AgLaOS(001) [P4/nmm] covered by platinum manganese (001) [P4/mmm] was studied in r²SCAN+rVV10 with HSE06 band edges (remark: this method failed a lab check: a barrier's change between two metals on one substrate), where its electron barrier equals 1.76 eV and its hole barrier equals 0.636 eV.
the interface between molybdenum(110) and alumina(0001) (corundum structure) was studied in r²SCAN+rVV10 with HSE06 band edges, where its electron barrier equals 4.59 eV.
a platinum silicide contact to silicon(111), with interfacial Zr was studied in r²SCAN with HSE06 band edges (remark: this method failed its lab check), where its electron barrier equals 0.48 eV and its hole barrier equals 0.64 eV.
Within r²SCAN+rVV10 with HSE06 band edges, the interface between tungsten(110) and yttrium phosphate (100) (zircon type) is found to have an electron barrier of 3.43 eV.
the interface between silver(001) and gallium oxide (11−20) (corundum structure) was studied in r²SCAN+rVV10 with HSE06 band edges, where its electron barrier equals 0.79 eV.
a vanadium nitride contact to AlGaN2(10-10) was studied in r²SCAN with HSE06 band edges (remark: this method failed its lab check), where its electron barrier equals 1.88 eV and its hole barrier equals 2.30 eV.
strontium stannate (010) [Pnma] covered by VTc(100) [Pm-3m] was studied in r²SCAN+rVV10 with HSE06 band edges (remark: this method failed a lab check: a barrier's change between two metals on one substrate), where its electron barrier equals -0.256 eV and its hole barrier equals 3.83 eV.
Fd-3m SrPd2(111) on R-3c RhF3(01-12) was studied in r²SCAN+rVV10 with HSE06 band edges (remark: this method failed a lab check: a barrier's change between two metals on one substrate), where its electron barrier equals 1.66 eV and its hole barrier equals 1.54 eV.
Within r²SCAN+rVV10 with HSE06 band edges, the ML gallium telluride/tantalum(110) interface (remark: the sheet didn't stay whole; this method failed a lab check: a barrier's change between two contacts, against spectra) is found to have an electron barrier of 0.864 eV and a hole barrier of 1.259 eV.
Within r²SCAN+rVV10 with HSE06 band edges, the interface between palladium(001) and lithium tantalate (10−10) (lithium niobate type) is found to have an electron barrier of 2.04 eV.
Within r²SCAN+rVV10 with HSE06 band edges, magnesium titanate (0001) [R-3] covered by niobium diselenide (0001) [P6_3/mmc] (remark: this method failed a lab check: a barrier's change between two metals on one substrate) is found to have an electron barrier of 4.06 eV and a hole barrier of 1.21 eV.
the interface between Si0.8Ge0.2O1.71N0.19 and 4H-SiC was studied in r²SCAN with hybrid band edges (remark: a learned potential made the glass; this method failed a lab check: barrier for electrons), where its electron barrier equals 1.833 eV.
Within r²SCAN with hybrid band edges, the interface between GexTi1−xO2 (x = 0.6) and gallium nitride (remark: a learned potential made the glass; this method failed a lab check: barrier for electrons) is found to have an electron barrier of 1.438 eV.
As measured, Pd on ZnO has a Schottky barrier for electrons of 0.65 eV. Within r²SCAN+rVV10 with HSE06 band edges, the interface between palladium(111) and zinc oxide (10−10) (wurtzite type) is found to have an electron barrier of 0.65 eV.
the interface between ruthenium(0001) and bismuth oxychloride (001) (matlockite type) was studied in r²SCAN+rVV10 with HSE06 band edges, where its electron barrier equals -0.05 eV.
Within r²SCAN with HSE06 band edges, a ditungsten boride contact to germanium(001) (remark: this method failed its lab check) is found to have an electron barrier of 0.57 eV and a hole barrier of 0.08 eV.
Within r²SCAN+rVV10 with HSE06 band edges, Fm-3m Al(110) on Pnma BaH2(001), fit 3 (remark: this method failed a lab check: a barrier's change between two metals on one substrate) is found to have an electron barrier of 0.861 eV and a hole barrier of 3.02 eV.
Experimentally, Au on AlAs has a Schottky barrier for electrons of 1.2 eV (300 K, vacuum cleaved, photoresponse) and a Schottky barrier for holes of 0.96 eV (interface Fermi level above valence-band maximum). a gold contact to aluminum arsenide (110) was studied in r²SCAN with HSE06 band edges (remark: this method failed a lab check: a barrier's change between two contacts on one III–V crystal; this method failed a lab check: a barrier's change between two nitrides or other such compounds on Si or Ge), where its electron barrier equals 1.10 eV and its hole barrier equals 0.89 eV.
Within r²SCAN+rVV10 with HSE06 band edges, silver hexafluorotantalate (001) [P4_2/mcm] covered by VTc(100) [Pm-3m] (remark: this method failed a lab check: a barrier's change between two metals on one substrate) is found to have an electron barrier of 1.26 eV and a hole barrier of 3.94 eV.
Within r²SCAN with HSE06 band edges, Ru2B3 on SiGe(001) (remark: this method failed its lab check) is found to have an electron barrier of 0.67 eV and a hole barrier of 0.36 eV.
Within r²SCAN with HSE06 band edges, an Y5Si3 contact to InGaP2(001) (remark: this method failed its lab check) is found to have an electron barrier of 0.73 eV and a hole barrier of 1.00 eV.
Within r²SCAN+rVV10 with HSE06 band edges, Sc4C3(110) [I-43d] covered by strontium(0001) [P6_3/mmc] (remark: this method failed a lab check: a barrier's change between two metals on one substrate) is found to have an electron barrier of 0.600 eV and a hole barrier of 0.369 eV.
Within r²SCAN with HSE06 band edges, CaAg on AlN(10-10) (remark: this method failed its lab check) is found to have an electron barrier of 2.37 eV and a hole barrier of 3.24 eV.
In experiments on W on GaN, the Schottky barrier for electrons is 0.8 eV. Within r²SCAN with HSE06 band edges, a tungsten contact to gallium nitride (000-1) (remark: this method failed its lab check) is found to have an electron barrier of 1.64 eV and a hole barrier of 1.51 eV.